DFT results

According to PBEsol, harmonic, HfZrO<sub>4</sub> (HZO) (P-4m2, #115) has a lowest optical phonon at Γ (negative if imaginary) by PBEsol of 91 cm⁻¹, a highest phonon at Γ without the LO shift by PBEsol of 649 cm⁻¹, a lowest phonon among the waves that double the cell (negative if imaginary) by PBEsol of 35 cm⁻¹, a most imaginary phonon (negative, or 0 if there is none) by PBEsol of 0 cm⁻¹, a top of the phonon spectrum by PBEsol of 713 cm⁻¹ and a mean phonon frequency by PBEsol of 358 cm⁻¹.